Computed values

Crystal; Symmetry; Theory; Remark; Result
NaSbSe2; C2/c; r2SCAN+rVV10; -; "conventional cell volume (Z = 4) 422.7 Å³; volume per atom 26.42 Å³"
InGaTe₂; R3m, no. 160; PET-OMAD-S+D3(BJ) (machine-learned potential); -; "volume of the conventional unit cell (hexagonal axes) 362.4 Å³; number of formula units Z 3; volume per atom 30.20 Å³"
RaLa₂ZnS₅; I4/mcm, no. 140; r2SCAN+rVV10; -; unit cell volume (36 atoms) 879.5 Å³
Zr3N2O3; Cmcm; GGA-PBE; -; "unit-cell volume 464.8 Å³; number of atoms in the cell 32"
Ga₃AlP₃N; Pmm2, no. 25; r2SCAN+SOC; -; cell volume (8 atoms) 139.9 Å³
Li₂YSi₂; I4/mmm, no. 139; r2SCAN+rVV10; -; unit cell volume (Z = 2) 179.5 Å³
kamiokite (Fe₂Mo₃O₈); -; GGA-PBEsol; -; "cell volume (Z = 2) 280.0 Å³; volume per atom 10.77 Å³"
double perovskite Sr₂CuOsO₆; -; GGA-PBEsol; doubtful; conventional cell volume (20 atoms) 242.8 Å³
RuIrNiAl3; P4mm; DFT-LDA; -; "unit-cell volume 75.01 Å³; number of formula units Z 1"
NbMoRuC; P-6m2, no. 187; r²SCAN; -; "conventional cell volume 106.5 Å³; number of formula units Z 2"
CAl₄Cl₆O; R3m, no. 160; rVV10; -; unit cell volume (hexagonal axes, Z = 3) 934.9 Å³
Ti₂Ru₃Al; P4/mmm, no. 123; r²SCAN; -; "unit cell volume 84.18 Å³; number of formula units Z 1"
WP; P-6m2, no. 187; GGA-PBE; -; "cell volume (Z = 1) 29.34 Å³; volume per atom 14.67 Å³"
RbNaCdO₂; C2/m, no. 12; GGA-PBEsol; -; "volume of the unit cell 354.4 Å³; number of atoms in the cell 20"
La3HoO4Te2; Amm2; GGA-PBEsol; -; "volume of the conventional unit cell 416.0 Å³; number of atoms in the cell 20"
Au2InSb2; P63/mmc; PET-OMAD-S (machine-learned potential); -; conventional cell volume (10 atoms) 240.1 Å³
BaZnTi₂N₄; Pc, no. 7; r2SCAN+rVV10; -; volume of the unit cell (32 atoms) 436.5 Å³
layered perovskite Sr2RuO4; I4/mmm; PBE0; -; "unit cell volume 190.7 Å³; number of formula units Z 2"
Ga₃Se₂; R-3m, no. 166; SevenNet-0 (machine-learned potential); doubtful: it relaxed to a cell whose proportions differ from the given one's by over 8%; conventional cell volume (hexagonal axes, Z = 3) 343.3 Å³
Sm₂ZnSi; P4/mmm, no. 123; HSE; -; volume of the conventional unit cell (Z = 1) 105.9 Å³
BaCa₂LaPt; P4/mmm, no. 123; r²SCAN; -; "unit cell volume 194.8 Å³; number of atoms in the cell 5; volume per atom 38.97 Å³"
CsPt₄Ga₄; I4/m, no. 87; r2SCAN+rVV10; -; "unit cell volume 366.1 Å³; number of formula units Z 2"
ReAuP₄; C2/m, no. 12; r²SCAN; -; "unit cell volume 411.6 Å³; number of atoms in the cell 24"
InLiO; P4/mmm, no. 123; GGA-PBE; -; cell volume (3 atoms) 41.48 Å³
sulvanite-type Cu₃TaSe₄; -; r²SCAN; -; "unit cell volume 182.0 Å³; number of formula units Z 1"
TaW2Nb; C2/m; r²SCAN; -; "conventional cell volume (8 atoms) 134.1 Å³; volume per atom 16.77 Å³"
Fe5GeB2; I4/mcm; r²SCAN; -; "unit cell volume 328.3 Å³; number of formula units Z 4"
TmPdGe₂; Immm, no. 71; r²SCAN; -; unit cell volume (32 atoms) 603.5 Å³
Pd3CuO; Pm-3m; r²SCAN; -; "unit cell volume (Z = 1) 69.77 Å³; volume per atom 13.95 Å³"
SrInAs; P-6m2, no. 187; GGA-PBEsol; -; "cell volume 83.59 Å³; number of atoms in the cell 3"
Ge2S2TeSe; P3m1; optB88-vdW; -; unit cell volume (12 atoms) 283.9 Å³
RhPtCuAl; Pmmm, no. 47; r²SCAN; -; volume of the conventional unit cell (Z = 1) 53.24 Å³